DFT results

Sr2CuAtO6 [I4/m, no. 87] by r2SCAN+U → absolute value of eQV_zz/h at the copper nucleus 84.2 MHz, highest nuclear quadrupole resonance frequency of copper 42.1 MHz, electric field gradient V_zz at At -15.6 ×10²¹ V/m², asymmetry parameter of the electric field gradient at At 0.00
Mg3PdZn [C2/m] by r²SCAN → absolute value of eQV_zz/h at the zinc nucleus 3.69 MHz, highest nuclear quadrupole resonance frequency of zinc 1.01 MHz
Mg2PdSi2 [P4/mbm] by r²SCAN → absolute value of eQV_zz/h at the palladium nucleus 73.0 MHz, highest nuclear quadrupole resonance frequency of palladium 21.9 MHz, electric field gradient V_zz at Si 0.80 ×10²¹ V/m², asymmetry parameter of the electric field gradient at Si 0.58
SrEuTe2 [R-3m, no. 166] by r2SCAN+rVV10 → absolute value of eQV_zz/h at the europium nucleus 6.56 MHz, highest nuclear quadrupole resonance frequency of europium 1.97 MHz, electric field gradient V_zz at Te 0.01 ×10²¹ V/m²
SrTiPd2 [P4/mmm, no. 123] by r²SCAN → absolute value of eQV_zz/h at the titanium nucleus 13.7 MHz, highest nuclear quadrupole resonance frequency of titanium 2.93 MHz, electric field gradient V_zz at Pd -6.40 ×10²¹ V/m², asymmetry parameter of the electric field gradient at Pd 0.00, absolute value of eQV_zz/h at the palladium nucleus 102 MHz, highest nuclear quadrupole resonance frequency of palladium 30.6 MHz
Sr2GaBi4 [I4/mmm] by r2SCAN+rVV10 → absolute value of eQV_zz/h at the gallium nucleus 14.7 MHz, highest nuclear quadrupole resonance frequency of gallium 7.35 MHz, electric field gradient V_zz at Bi -73.2 ×10²¹ V/m², asymmetry parameter of the electric field gradient at Bi 0.59, absolute value of eQV_zz/h at the bismuth nucleus 747 MHz, highest nuclear quadrupole resonance frequency of bismuth 121 MHz
C14H17N5OS2Zn [P-1, no. 2] by r2SCAN+rVV10 → absolute value of eQV_zz/h at the oxygen nucleus 11.8 MHz, highest nuclear quadrupole resonance frequency of oxygen 3.20 MHz
CsNa2GaF6 [R3, no. 146] by r²SCAN → absolute value of eQV_zz/h at the gallium nucleus 0.732 MHz, highest nuclear quadrupole resonance frequency of gallium 0.366 MHz
Zr3CoNi [C2/m] by r²SCAN → absolute value of eQV_zz/h at the nickel nucleus 8.51 MHz, highest nuclear quadrupole resonance frequency of nickel 4.27 MHz
CaMnRhGe2 [I-4m2, no. 119] by r²SCAN → absolute value of eQV_zz/h at the germanium nucleus 27.9 MHz, highest nuclear quadrupole resonance frequency of germanium 4.38 MHz
Y2ScZnO [P4/mmm, no. 123] by r²SCAN → absolute value of eQV_zz/h at the oxygen nucleus 0.191 MHz, highest nuclear quadrupole resonance frequency of oxygen 0.057 MHz
CaMg2AsN [P4/mmm, no. 123] by r²SCAN → absolute value of eQV_zz/h at the magnesium nucleus 24.1 MHz, highest nuclear quadrupole resonance frequency of magnesium 7.23 MHz, electric field gradient V_zz at As 13.9 ×10²¹ V/m², asymmetry parameter of the electric field gradient at As 0.00, absolute value of eQV_zz/h at the arsenic nucleus 104 MHz, highest nuclear quadrupole resonance frequency of arsenic 52.2 MHz
Ca3GeN3 [R-3, no. 148] by r²SCAN → absolute value of eQV_zz/h at the germanium nucleus 10.1 MHz, highest nuclear quadrupole resonance frequency of germanium 1.68 MHz, electric field gradient V_zz at N 3.72 ×10²¹ V/m², asymmetry parameter of the electric field gradient at N 0.73, absolute value of eQV_zz/h at the nitrogen nucleus 1.84 MHz, highest nuclear quadrupole resonance frequency of nitrogen 1.71 MHz
ZrCrMn [Imma, no. 74] by r²SCAN → absolute value of eQV_zz/h at the chromium nucleus 5.73 MHz, highest nuclear quadrupole resonance frequency of chromium 2.87 MHz, electric field gradient V_zz at Mn -1.38 ×10²¹ V/m², asymmetry parameter of the electric field gradient at Mn 0.89, absolute value of eQV_zz/h at the manganese nucleus 11.0 MHz, highest nuclear quadrupole resonance frequency of manganese 2.97 MHz
CoSO4 [I-4, no. 82] by r2SCAN+U → absolute value of eQV_zz/h at the sulfur nucleus 0.617 MHz, highest nuclear quadrupole resonance frequency of sulfur 0.308 MHz, electric field gradient V_zz at O 14.0 ×10²¹ V/m², asymmetry parameter of the electric field gradient at O 0.20, absolute value of eQV_zz/h at the oxygen nucleus 8.66 MHz, highest nuclear quadrupole resonance frequency of oxygen 2.58 MHz
MgPdAuZn [Pmmm, no. 47] by r²SCAN → absolute value of eQV_zz/h at the palladium nucleus 42.6 MHz, highest nuclear quadrupole resonance frequency of palladium 11.3 MHz, electric field gradient V_zz at Zn 0.68 ×10²¹ V/m², asymmetry parameter of the electric field gradient at Zn 0.85, absolute value of eQV_zz/h at the zinc nucleus 1.99 MHz, highest nuclear quadrupole resonance frequency of zinc 0.540 MHz